Task: estimate the PET-OMAD-S (machine-learned potential) result for CdSiPAs (I2₁2₁2₁, #24).
Answer: unit-cell volume 355.9 Å³, number of atoms in the cell 16 and volume per atom 22.25 Å³

Q: What does PBEsol give for HfZr₂TiN₄ (Fmmm, #69)?
A: The unit-cell volume is 712.7 Å³ and the number of atoms in the cell is 64.

Task: estimate the r²SCAN result for KVO₃ (Pbcm, #57).
Answer: unit-cell volume (Z = 4) 313.2 Å³ and volume per atom 15.66 Å³

Task: estimate the SevenNet-l3i5 (machine-learned potential) result for PbZnSe₂ (R-3m, #166).
Answer: unit-cell volume (hexagonal axes) 290.7 Å³ and number of formula units Z 3

Task: estimate the r²SCAN+rVV10 result for Sn₂Ge₅Te₂I₁₀ (P-3m1, #164).
Answer: unit-cell volume (19 atoms) 669.9 Å³

Task: estimate the HSE06 result for BaPb₂F₆ (I4/mmm, #139).
Answer: unit-cell volume (Z = 2) 329.9 Å³

Task: estimate the rev-vdW-DF2 result for Ge2SbGaS5 (P3m1).
Answer: unit-cell volume (Z = 1) 186.6 Å³

Q: What does r²SCAN give for V₃W (Cmcm, #63)?
A: The unit-cell volume (16 atoms) is 223.4 Å³.

Task: estimate the r²SCAN result for ZrN (P-62m, #189).
Answer: unit-cell volume 79.09 Å³ and number of atoms in the cell 6

Q: What does rev-vdW-DF2 give for Ge₂SSe (Pmn2₁, #31)?
A: The unit-cell volume is 178.5 Å³ and the number of atoms in the cell is 8.

Task: estimate the r²SCAN+U result for PaWO₄ (I-4m2, #119).
Answer: unit-cell volume 184.7 Å³, number of atoms in the cell 12 and volume per atom 15.39 Å³

Task: estimate the r²SCAN+rVV10 result for orthorhombic SnSe (Pnma, #62).
Answer: unit-cell volume (Z = 4) 218.3 Å³